With r²SCAN+U, we obtain for NbCoLaBaO₆ in P1, No. 1 a cobalt 3d occupation number per atom of 7.2, a band center ε_3d − E_VBM of occupied Co states of -2.56 eV, a niobium 4d occupation number per atom of 2.6, a band center ε_4d − E_VBM of occupied Nb states of -4.14 eV, an oxygen 2p occupation number per atom of 5.0 and a band center ε_2p − E_VBM of occupied O states of -2.69 eV.
Calculations on ZrTiMoCu in F-43m with DFT (PBEsol) yield a bulk elastic modulus of 157 GPa.
Calculations on EuSi₂ in I4₁/amd, No. 141 with DFT (r2SCAN) yield a mean density of states in a window of roughly ±0.2 eV centred on E_F of 0.482 states/eV per atom, a spin polarization around the Fermi energy of 51.57 % and a maximum site-projected spin moment of 6.721 μB.
With DFT (r2SCAN), we obtain for EuLi₂Ge in Pmmn, No. 59 a volume per atom of 22.0 Å³/atom.
Calculations on Cr3Ge in Pm-3n with DFT (r2SCAN) yield a log-log slope of magnetic moment versus volume of 3.66 and a K of 69.6 GPa.
Calculations on a neutral O vacancy in MgCd4O5 in I4/m with DFT (r2SCAN) yield a vacancy-induced change in total magnetic moment of 0.00 μB.
Calculations on the (21-30) surface of C40 VSi2 in P6422 with DFT (r2SCAN) yield a surface energy per unit area of 2.31 J/m^2.
Calculations on AuPd₃Sc₄ in R3̄m, No. 166 with DFT (r2SCAN) yield a formation energy per atom of -0.89 eV/atom.
Calculations on a RuSi (100) [P2₁3]/InSe (0001) [R3m] heterostructure with r²SCAN+rVV10 with HSE06 band edges yield a VBM of RuSi relative to InSe of 0.94 eV and a CBM of RuSi relative to InSe of 0.52 eV.
Calculations on Al₄SrO₆ in P3̄1c, No. 163 with DFT (r2SCAN) yield a formation energy per atom of -3.02 eV/atom.
Calculations on TlAsO₂ in Cc, No. 9 with r²SCAN+rVV10 yield a convex hull distance ΔE_hull of 0.0 meV/atom, a cohesive energy of 3.95 eV/atom, a D_calc of 7.05 g/cm3 and an E_form (SOC) of -1.131 eV/atom.
With DFT (r2SCAN), we obtain for kesterite-type SnZnCu₂Se₄ (+3% [110]/[001] shear strain) a mean nearest-neighbour distance of 2.436 angstrom, a shortest Cu nearest-neighbour distance of 2.407 angstrom and a d_max from Cu to its first coordination shell of 2.421 angstrom.
With r²SCAN with HSE06 band edges, we obtain for the crystalline RuZn/a-HfO₂ interface, with 7 interfacial O atoms per nm² (remark: a learned potential made the glass; doubtful) a p-type Schottky barrier height of 2.753 eV.
With r²SCAN shifted to the HSE06 gap, we obtain for K4ReO5 in I4 a calculated energy difference ΔE (absorption onset minus band gap) of 0.04 eV, a photon energy at which the direct absorption coefficient reaches 10 μm⁻¹ of 2.19 eV, a direct optical absorption coefficient α at λ = 589 nm of 0.00 per μm and a maximum theoretical PV efficiency for a 0.5-micrometer-thick absorber (direct absorption only) of 10.2 %.
Calculations on CrTiZr₂Hf₄N₄ in Imm2, No. 44 with hybrid DFT (HSE06) yield a volume per atom of 14.7 Å³/atom.
Calculations on Mo2FeCo3 in P63/mmc with DFT (r2SCAN) yield an average Bader volume of Mo of 14.9 Å³, an average Bader volume of Fe of 10.8 Å³ and an average Bader volume of Co of 11.3 Å³.
With r²SCAN+rVV10, we obtain for AlAg₄Y₃S₈ in C2/m, No. 12 a convex hull distance ΔE_hull of 89 meV/atom, a cohesive energy of 4.69 eV/atom and a D_calc of 4.95 g/cm3.
Calculations on MnCa₂SrCl₈ in P2/m, No. 10 with r²SCAN + SOC yield a MAE density of 0.0034 MJ/m³, a magnetic anisotropy energy (MAE) of 0.0068 meV per magnetic atom and a magnetization due to electron spin of 0.18 T.
With DFT (r2SCAN), we obtain for Zn₄AuPd₃Sr₂ in P4̄m2, No. 115 a 11 component of the elastic stiffness tensor in Voigt notation of 113 GPa, a 12 component of the elastic stiffness tensor in Voigt notation of 43.0 GPa, a 13 component of the elastic stiffness tensor in Voigt notation of 76.2 GPa, a 33 component of the elastic stiffness tensor in Voigt notation of 107 GPa, a 44 component of the elastic stiffness tensor in Voigt notation of 26.0 GPa and a 66 component of the elastic stiffness tensor in Voigt notation of 7.5 GPa.
With DFT (r2SCAN), we obtain for Ag6(AsF6)F6 in R-3 an average phonon frequency of the Ag atoms of 89 cm⁻¹, an average phonon frequency of the As atoms of 334 cm⁻¹ and an average phonon frequency of the F atoms of 267 cm⁻¹.
Calculations on the Mo₈W₂Nb (100) surface in C2/m, No. 12 (16.8 Å slab) with DFT (r2SCAN) yield a work function of 3.96 eV.
With B3PW91, we obtain for GaCuSi₂O₆ in R3, No. 146 (at 5 GPa) a calculated energy band gap of 2.84 eV.
Calculations on rock-salt SnTe in Fm3̄m, No. 225 with rev-vdW-DF2 yield a net magnetic moment μ of 0.00 μB per atom.
With DFT (r2SCAN), we obtain for Zr migration by the vacancy mechanism in TiO2 (anatase, on Ti's site, paired with a vacancy of Ti, charge -4) (remark: The r2SCAN search in 96 sites also met a path whose top is at only about 2.0 eV; this method missed its lab check) a barrier to long-range migration in 3D of 2.53 eV.
With r²SCAN+rVV10, we obtain for the neutral Vac_Mg defect in In₂Mg₃Se₆ in R3, No. 146 a vacancy-induced change in total magnetic moment of 0.00 μB.
Calculations on Ba2Pt3CuGa4 in P-4m2 with DFT (r2SCAN) yield an optical absorption per unit volume of a small spherical particle in water between 400 and 700 nm of 25 μm²/μm³ and an optical absorption per unit volume of a small spherical particle in water between 700 and 1350 nm of 5.4 μm²/μm³.
With hybrid DFT (HSE06), we obtain for the Ti_Si defect in HfSiO₄ glass (remark: this method missed its lab check; a learned potential made the glass; only 3 of 6 sites gave a value) a standard deviation over sites of the vertical charge transition level above the VBM, charge +1 to 0 of 0.32 eV.
With hybrid DFT (HSE06), we obtain for the neutral Va_Ti defect (4-fold site) in VTiCSi in Pmm2, No. 25 (32 atoms per supercell) a mean density of states in a window of roughly ±0.4 eV centred on E_F of 0.412 states/eV per atom.
With DFT (r2SCAN), we obtain for Nb₂LaGe₂ in I4/mmm, No. 139 an optical absorption per unit volume of a small spherical particle in water between 400 and 700 nm of 12 μm²/μm³ and an optical absorption per unit volume of a small spherical particle in water between 700 and 1350 nm of 4.0 μm²/μm³.
Calculations on GaTaTiN in P6̄m2, No. 187 with DFT (r2SCAN) yield an imaginary part of the interband dielectric function at 0.5 eV of 24, an imaginary part of the interband dielectric function at 0.75 eV of 46, an imaginary part of the interband dielectric function at 1 eV of 39, an imaginary part of the interband dielectric function at 1.25 eV of 30, an imaginary part of the interband dielectric function at 1.5 eV of 18 and an imaginary part of the interband dielectric function at 2 eV of 18.
With r²SCAN+rVV10, we obtain for RhAuTe₄ in P2/m, No. 10 an average net Bader charge per Au atom of -0.27 e, an average net Bader charge per Rh atom of -0.16 e and an average net Bader charge per Te atom of 0.11 e.
With DFT (r2SCAN), we obtain for TiBa₂Si₂O₈ in P4bm, No. 100 an average Bader volume of Ba of 24.5 Å³, an average Bader volume of Ti of 7.8 Å³, an average Bader volume of Si of 2.8 Å³ and an average Bader volume of O of 16.0 Å³.